Calculations on Ge2VO6 in P4_2/mnm, No. 136 (element: V) with harmonic phonons in HSE06 (with PBEsol+U's Born charges) yield a first phononic band gap edge ratio ω_top/ω_bottom from HSE06 (1 when there is no gap) of 1, a ZPE (HSE06) of 82.9 meV per atom, a phonon entropy at 298 K calculated with the HSE06 hybrid functional of 121.5 J/(mol K), a CV (298 K, harmonic, HSE06) of 153.0 J/(mol K), a vanadium phonon band centre (HSE06 hybrid functional) of 335 cm^-1 and an average force constant of vanadium (HSE06) of 409 N/m.

Calculations on MgTiFe4 in F-43m, No. 216 (+1% axial strain along [111] at fixed cross-section) with PBEsol+DMFT yield an electronic specific heat coefficient of 68.10 mJ/(mol K²).

Calculations on Cs3Mo2Cl9 in P6_3/mmc, No. 194 with r2SCAN+U+rVV10 yield a constant-volume heat capacity (Cv, 50 K) of 146 J/(mol K), a constant-volume heat capacity (Cv, 100 K) of 241 J/(mol K), a constant-volume heat capacity (Cv, 200 K) of 309 J/(mol K), a constant-volume heat capacity (Cv, 298 K) of 330 J/(mol K), a constant-volume heat capacity (Cv, 600 K) of 344 J/(mol K) and a constant-volume heat capacity (Cv, 1000 K) of 347 J/(mol K).

With r²SCAN, we obtain for CrPd12In3 in P4/mmm, No. 123 an energy above the convex hull of 21 meV per atom, a cohesive energy (E_coh) of 4.14 eV per atom, an electronic DOS g(EF) of 0.73 per eV per atom, a γ_bare of 27.7 mJ/(mol K²) and a volumetric mass density of 11.09 g/cm3.

Calculations on YMg9Au3 in C2/m, No. 12 with r²SCAN yield an energy above the convex hull of 85 meV per atom, a cohesive energy (E_coh) of 2.65 eV per atom, an electronic DOS g(EF) of 0.47 per eV per atom, a γ_bare of 14.4 mJ/(mol K²), a volumetric mass density of 5.58 g/cm3 and a SOC-corrected formation energy of -0.368 eV per atom.

With PBEsol+DMFT, we obtain for W2VSe4Te2 in P3m1, No. 156 an electronic specific heat coefficient of 25.317 mJ/(mol K²).

Calculations on PdCuAl2 in P4/mmm, No. 123 with r²SCAN yield an energy above the convex hull of 17 meV per atom, a cohesive energy (E_coh) of 4.37 eV per atom, an electronic DOS g(EF) of 0.20 per eV per atom, a γ_bare of 1.84 mJ/(mol K²) and a volumetric mass density of 6.86 g/cm3.

With r2SCAN+rVV10, harmonic, we obtain for TiOS in I4/m, No. 87 a ratio of upper to lower edge energy of the lowest-energy phonon gap with the r2SCAN meta-GGA (taken as 1 if gapless) of 1, a DFT-r2SCAN zero point energy of 56.2 meV per atom and a r2SCAN phonon entropy Sph(298 K) of 63.9 J/(mol K).

Calculations on Mg2In5Bi in Pbam, No. 55 with r²SCAN yield an energy above the convex hull of 86 meV per atom, a cohesive energy (E_coh) of 2.25 eV per atom, an electronic DOS g(EF) of 0.43 per eV per atom, a γ_bare of 8.16 mJ/(mol K²), a volumetric mass density of 6.79 g/cm3 and a SOC-corrected formation energy of -0.032 eV per atom.

With PBEsol, we obtain for La2O3 in R-3c a lowest zone-centre optic mode frequency (negative when imaginary) of 113.5 cm^-1, a direction-averaged CLTE at 300 K of 7.548 ppm/K, a macroscopic Grüneisen parameter at 300 K of 1.015, a Cp at 300 K of 109.75 J/(mol K) and a S(298.15 K) of 132.35 J/(mol K). In experiments on La2O3 (P-3m1), the linear thermal expansion coefficient is 11.9 10⁻⁶/K (298 to 1053 K), the heat capacity is 109 J/(mol K) (300 K) and the standard entropy is 127.32 J/(mol K) (298 K).

Calculations on SrAg5Ga2 in Immm with r²SCAN yield an energy above the convex hull of 71 meV per atom, a cohesive energy (E_coh) of 2.88 eV per atom, an electronic DOS g(EF) of 0.39 per eV per atom, a γ_bare of 7.44 mJ/(mol K²) and a volumetric mass density of 7.80 g/cm3.

Calculations on Ti3SnO in Pm-3m with r²SCAN yield an energy above the convex hull of 92 meV per atom, a cohesive energy (E_coh) of 5.30 eV per atom, an electronic DOS g(EF) of 0.74 per eV per atom, a γ_bare of 8.75 mJ/(mol K²), a volumetric mass density of 6.21 g/cm3 and a SOC-corrected formation energy of -1.274 eV per atom.

Calculations on Ti5S8 in Pm with r2SCAN+rVV10 yield an energy above the convex hull of 41 meV per atom, a cohesive energy (E_coh) of 5.38 eV per atom, an electronic DOS g(EF) of 0.47 per eV per atom, a γ_bare of 14.3 mJ/(mol K²) and a volumetric mass density of 3.51 g/cm3.

With r²SCAN, we obtain for LaRuSi2 in P2_1/m, No. 11 a phonon contribution to the entropy (T = 50 K) of 8.4 J/(mol K), a phonon contribution to the entropy (T = 100 K) of 32.0 J/(mol K), a phonon contribution to the entropy (T = 200 K) of 78.0 J/(mol K), a phonon contribution to the entropy (T = 298 K) of 112.0 J/(mol K), a phonon contribution to the entropy (T = 600 K) of 178.0 J/(mol K) and a phonon contribution to the entropy (T = 1000 K) of 228.0 J/(mol K).

Calculations on CuTi2Sb3 in P-4m2, No. 115 (with the lattice vectors of CuTa2Sb3) with PBEsol+DMFT yield an electronic specific heat coefficient of 15.924 mJ/(mol K²).

Calculations on Ba2ScSbO6 in Fm-3m with r²SCAN yield a lowest zone-centre optic mode frequency (negative when imaginary) of 120.0 cm^-1, a direction-averaged CLTE at 300 K of 8.026 ppm/K, a macroscopic Grüneisen parameter at 300 K of 1.556, a Cp at 300 K of 203.6 J/(mol K) and a S(298.15 K) of 220.0 J/(mol K).